| compound | space group | system | method | remark | result | expt. |
|---|---|---|---|---|---|---|
| La₃Au₄Ge₄ | #71 | - | r2SCAN meta-GGA | - | imaginary part of the dielectric constant due to interband transitions at 3 eV 13; imaginary part of the dielectric constant due to interband transitions at 5 eV 8.9 | - |
| As₂Se₃ | #12 | tin at the arsenic position, site 4i at 0.3 0 0.86 | HSE06 hybrid DFT | further charges may be stable | ε(+/−) − E_v 0.84 eV; E_c − ε(+/−) 0.17 eV | - |
| Mg₂ScTaO₆ | #146 | - | r2SCAN meta-GGA | - | bulk modulus 173 GPa | - |
| Zn₃Bi | #2 | - | r2SCAN+rVV10 | - | magnetic moment 0.0 μB per atom | - |
| ordered GeSe₀.₈S₀.₂ | #12 | positive charge carriers (holes) | HSE06 with spin–orbit coupling | - | Seebeck coefficient at 900 K and a carrier concentration of 1e+18 cm⁻³ 76 μV/K; Seebeck coefficient at 900 K and a carrier concentration of 1e+19 cm⁻³ 151 μV/K; Seebeck coefficient at 900 K and a carrier concentration of 1e+20 cm⁻³ 133 μV/K | - |
| ZnAl2GeSb4 | I-42m | temperature: 300 | r2SCAN+rVV10 | - | c-axis lattice thermal conductivity at 300 K from the Boltzmann transport equation with r2SCAN 26.10 W/m-K | - |
| La₃Al₂Sn₂(100) surface | #71 | 6.6 Å film | r2SCAN meta-GGA | - | surface energy 1.0 J m⁻² | - |
| Y₄Ti₃GeO₁₄ | #166 | aluminum at the germanium position | r2SCAN with HSE06 band edges | further charges may be stable | ε(2+/−) − E_v 0.85 eV; E_c − ε(2+/−) 3.64 eV | - |
| cubic SrS(100) covered by monoclinic Ga₂O₃(100) | - | - | r2SCAN+rVV10 | - | work of separation per unit area 0.50 J m⁻²; d_min (film–substrate) 2.60 Å; interface dipole (ID) 0.98 eV | - |
| Ca₃Te₂ | #166 | - | r2SCAN+rVV10 | - | spectral position of the reflectivity minimum 490 nm; reflectivity at the dip 15 % | - |
| K₃HSe₂O₈ | #15 | - | r2SCAN with spin–orbit coupling | - | magnitude of the valence-band spin splitting 0.00 meV; valence-band linear Rashba/Dresselhaus spin-splitting coefficient 0.00 eV Å; conduction-band spin splitting 0.00 meV; CB spin-splitting coefficient α 0.00 eV Å | - |
| NaCuNiF6 | P-31c | - | r2SCAN+U shifted to the HSE06 gap | - | calculated E_onset − E_g 0.00 eV; direct optical absorption onset E_onset at 10 μm⁻¹ 2.65 eV; 589 nm absorption coefficient due to k-conserving transitions 0.00 per μm; photovoltaic efficiency limit of a 0.5 μm film from direct optical transitions 7.3 % | - |
| La₃S₄ | #65 | - | GGA-PBEsol | - | formation energy from the elements -2.1 eV atom⁻¹ | La3S4 (I-43d): formation enthalpy -401 kcal/mol (298 K) |
| amorphous Hf39Zr36La25 oxynitride with 6% N | - | - | r2SCAN+rVV10 | a learned potential made the glass | average Born effective charge of Hf 4.88 e; average Born effective charge of La 4.29 e; average Born effective charge of N -3.10 e; average Born effective charge of O -2.59 e; average Born effective charge of Zr 5.00 e | - |
| Mn₄GaC₂As | #187 | - | r2SCAN meta-GGA | - | electronic density of states near the Fermi level (within about 0.2 eV) 0.379 states/eV per atom; spin polarization near E_F -36.77 %; maximum spin magnetic moment on a single atom 2.367 μ_B | - |
| NiPt₄Ag | #123 | - | r2SCAN meta-GGA | - | atomic volume 15 A^3/atom | - |
| KNaCe₂S₄ | #74 | - | r2SCAN+rVV10 | - | ΔE_hull 19 meV per atom; crystal binding energy relative to isolated atoms 4.97 eV atom⁻¹; ρ 3.71 g/cm³ | - |
| Cu4NiSe4 | I-42m | - | HSE06 hybrid DFT | - | calculated E_gap 0.0 eV | - |
| tetragonal Al₂S₃(110) surface | - | outermost layer a half layer of Al₃S₆, subsurface Al, from the bulk band edges | r2SCAN meta-GGA | - | surface electron affinity 4.4 eV | - |
| Zr₉S | #70 | wavelength: 633, thickness: 10 | r2SCAN meta-GGA | - | yellowness (b*) 1; metric chroma (C*) 2; solar absorptance α_s (flat surface) 38 %; visible light transmittance of a film 10 nm thick 21 %; bandwidth of hyperbolic dispersion 0.00 eV; 633 nm reflectivity contrast between light polarizations 2 points | - |
| Ca₄P₆N₁₂S | #217 | - | r2SCAN meta-GGA | - | Ca-projected ⟨ω_ph⟩ 207 1/cm; P-projected ⟨ω_ph⟩ 588 1/cm; N-projected ⟨ω_ph⟩ 642 1/cm; S-projected ⟨ω_ph⟩ 212 1/cm | - |
| HfVO4 | P2/c | temperature: 300 | r2SCAN+U | - | four-phonon scattering fraction for heat-carrying modes at 300 K from the Boltzmann transport equation with r2SCAN+U 3.8 %; r2SCAN+U BTE phonon MFP at 50% thermal conductivity accumulation at 300 K 40.4 nm | - |
| cubic BN(110) covered by tetragonal CoSn₂(110) | - | - | r2SCAN+rVV10 | this method failed a lab check: work of separation | work of separation per unit area 0.519 J m⁻² | - |
| CaLaIr2Ga | Imm2 | - | r2SCAN meta-GGA | - | stiffness matrix element C11 178 GPa; stiffness matrix element C12 98.5 GPa; stiffness matrix element C13 72.3 GPa; stiffness matrix element C22 195 GPa; stiffness matrix element C23 53.3 GPa; stiffness matrix element C33 142 GPa | - |
| NpIr₂ | #227 | - | r2SCAN meta-GGA | - | formation energy from the elements -0.7 eV atom⁻¹ | - |
| La₂Zn₃InAl₄ | #115 | - | r2SCAN meta-GGA | - | La 5d orbital occupancy per atom 2.5; centre of gravity of the occupied La 5d states with respect to the Fermi energy -2.24 eV; La 4f orbital occupancy per atom 0.1; centre of gravity of the occupied La 4f states with respect to the Fermi energy -1.64 eV; Zn 3d orbital occupancy per atom 9.9; centre of gravity of the occupied Zn 3d states with respect to the Fermi energy -7.75 eV | - |
| Ti4NbN2 | R-3m | - | r2SCAN meta-GGA | - | free-carrier plasma energy without interband screening 3.18 eV; minimum unscreened plasma energy over polarizations 1.78 eV; lowest plasmon frequency 17.06 eV; solar absorptance at zero transmittance 43 %; daylight transmission at 10 nm thickness 24 %; hyperbolic bandwidth 0.00 eV | - |
| ZrI₃ | #59 | - | r2SCAN meta-GGA | - | formation energy from the elements -1.1 eV atom⁻¹ | ZrI3 (phase not stated): formation enthalpy -397.48 kJ/mol, or -1.0299 eV/atom (298 K) |
| CoRhS₄ | #14 | - | r2SCAN meta-GGA | - | ρλ along the worst axis 57.8 ×10⁻¹⁶ Ω m²; degree of spin polarization of the current 97 % | - |
| Ba₈Rh₃Ag | #166 | neutral native barium interstitial, 24-atom cell | MS0 | - | electronic density of states near the Fermi level (within about 0.4 eV) 0.672 states/eV per atom | - |
| Sr₂AgMg | #123 | on the lattice of Sr2AgZn | DFT-LDA | doubtful | avg. Fermi velocity v_F 4.438 10⁵ m/s | - |
| Cu₃OF₅ | #2 | - | HSE06 hybrid DFT | - | calculated smallest direct gap 1.67 eV | - |